Computed values

1. BiP [P63mc, No. 186]: r2SCAN E_form 0.13 eV per atom